Simulation summary

Ti$_{5}$Mo$_{2}$ (space group R$\bar{3}$m) / r²SCAN / magnetic moment: 0.1 μB/atom
cubic GeTe(110) with a monoclinic Al$_{2}$Ge$_{2}$O$_{7}$(11$\bar{1}$) overlayer / r²SCAN+rVV10 with HSE06 band edges / valence offset (film less substrate): -4.83 eV / conduction offset (film less substrate): 0.547 eV
CaFeOSe (space group Cmc2$_{1}$) / r²SCAN / shear modulus: 31.1 GPa / Young's modulus: 80.5 GPa / Poisson ratio: 0.29 / density: 4.22 g/cm³ / hydrostatic bulk modulus: 63.8 GPa / universal anisotropy index: 0.79
BeZnGe$_{2}$As$_{4}$ (space group I$\bar{4}$2m) / r²SCAN / density: 5.12 g/cm³ / energy above competing phases: 15 meV/atom / cohesive energy: 3.29 eV/atom
LiZn(CO$_{3}$)(OH) (space group Pmn2$_{1}$) / r²SCAN / highest phonon frequency: 3512 cm-1 / highest longitudinal phonon frequency at gamma: 3512 cm-1 / mean phonon frequency: 662 cm-1 / Debye temperature of the mean phonon frequency: 1271 K / widest phonon gap: 1877 cm-1 / zero point energy: 123.2 meV/atom
Ag3Sn (space group I4/mmm), (001) surface, ending in AgSn over 2 Ag and, on the other side, ending in 2 Ag over AgSn / r²SCAN / mean surface energy: 0.85 J/m² / mean tensile surface stress averaged over directions: 0.8 N/m
Fr2ScInF6 (space group Fm-3m) / r²SCAN / field gradient Vzz (Fr): 0.00 ×10²¹ V/m² / field gradient Vzz (Sc): 0.00 ×10²¹ V/m² / field gradient Vzz (In): 0.00 ×10²¹ V/m² / field gradient Vzz (F): 2.80 ×10²¹ V/m² / field gradient's asymmetry (F): 0.00
Ta3WC3 (space group R3m) / r²SCAN / magnetic moment: 0.0 μB/atom
G-lanthanum disilicate, 300 K / r²SCAN / lattice thermal conductivity (a): 1.3 W/(m K) / lattice thermal conductivity (b): 1.4 W/(m K) / lattice thermal conductivity (c): 1.6 W/(m K)
La$_{2}$YB$_{10}$O$_{19}$ (space group C2) / r²SCAN / magnetic moment: 0.0 μB/atom
Sc$_{4}$AuGa$_{3}$ (space group P4/mmm) / r²SCAN / nearest neighbours (Sc–Ga): 2.89 Å / nearest neighbours (Sc–Au): 2.92 Å
Zr3Co2Ru (space group Cmmm) / r²SCAN / absorption of a small sphere in water (400 to 700 nm): 10 μm²/μm³ / absorption of a small sphere in water (700 to 1350 nm): 6.1 μm²/μm³
amorphous Si$_{57}$C$_{37}$H$_{6}$ (at.%, mass density 2.329 g cm⁻³) / r²SCAN+rVV10 (remark: a learned potential made the glass) / harmonic heat capacity (500 K): 0.997 J/(g K) / harmonic heat capacity (600 K): 1.05 J/(g K)
Sn2Ni2Nd (space group I4/mmm) / r²SCAN (remark: 4f levels left out) / theoretical band gap with spin-orbit coupling: 0.00 eV
LaNiRhSbAs (space group P4/nmm) / r²SCAN (remark: metallic, and in good metals electrons carry most of the heat) / bulk over shear modulus: 2.29 / longitudinal sound speed: 4.68 km/s / transverse sound speed: 2.46 km/s / mean sound speed: 2.75 km/s / Debye temperature: 305 K / minimum lattice thermal conductivity: 0.74 W/(m K)
AgAlO$_{2}$ (silver aluminate) (space group R3m) / r²SCAN (remark: signs depend on the cell's orientation) / second-harmonic coefficient (d33): -27.0 pm/V / second-harmonic coefficient (d31): -12.0 pm/V / second-harmonic coefficient (d22): -1.81 pm/V
Cu10Sb3 (space group P63/m), neutral Cu vacancy, site 6h at 0.17 0.05 0.25, Cu-rich / r²SCAN / formation energy: -0.3 eV
La4PdTe3 (space group P2/c) / r²SCAN+rVV10 / electrons per atom (filled shells, Te 5s): 1.6 / band centre from the Fermi level (filled shells, Te 5s): -11.96 eV / electrons per atom (filled shells, Te 5p): 4.4 / band centre from the Fermi level (filled shells, Te 5p): -3.71 eV
Pd$_{5}$Pt$_{6}$Ag (space group Immm) / r²SCAN / hydrostatic bulk modulus: 212 GPa
amorphous Sb60Se20Te20 / r²SCAN with HSE06's shift (remark: a learned potential made the glass; this method failed a lab check: Tauc gap, between like materials) / theoretical Tauc gap: 0.486 eV
La$_{2}$HgO$_{2}$ (space group I4/mmm) / r²SCAN / bulk modulus: 63 GPa
Th2AsON (space group P3m1) / HSE06 / magnetic moment: 0.0 μB/atom
Y3Cu4Zn2 (space group Amm2) / r²SCAN / interband ε2 (3 eV): 9.9 / interband ε2 (5 eV): 5.4
TiHf$_{2}$O$_{6}$ (space group P$\bar{3}$1m) / HSE06+BSE / binding energy of the lowest direct exciton: 0.409 eV / energy of the lowest bright exciton: 3.406 eV / refractive index at 589 nm with excitons: 2.417
clinopyroxene CaMgGe$_{2}$O$_{6}$, (110) surface plane, outermost layer O, subsurface Mg / r²SCAN / filled surface states above valence top: 0.31 eV / tensile surface stress averaged over directions: 0.8 N/m
CaAuOF (space group R3m) / r²SCAN / density: 6.53 g/cm³ / energy above competing phases: 260 meV/atom / cohesive energy: 4.53 eV/atom
LaNi$_{4}$Pt (space group Cmmm) / r²SCAN with spin–orbit coupling / orbital moments (spins along a, Pt): 0.047 μB / orbital moments (spins along c, Pt): 0.035 μB
cubic VN(100)/hexagonal C(0001) interface / r²SCAN+rVV10 / work of separation: 0.511 J/m² / shortest distance across: 3.28 Å / contact potential: -0.605 eV
C-type Lu$_{2}$O$_{3}$(100)/rhombohedral ZnPdF$_{6}$(01$\bar{1}$2) interface / r²SCAN+rVV10 / work of separation: 1.88 J/m² / shortest distance across: 1.85 Å / interface dipole: -3.04 eV
BaMg$_{3}$GeAs (space group C2/m), spin-paired calculation / r²SCAN / formation energy: -0.6 eV/atom
spinel zinc orthostannate (space group Fd$\bar{3}$m) / r²SCAN / shear modulus: 54 GPa / Young's modulus: 146 GPa
AlGeO$_{3}$ (space group P$\bar{3}$1m), (0001) surface plane / r²SCAN / surface semilocal electron affinity: 2.39 eV / surface semilocal ionisation energy: 6.50 eV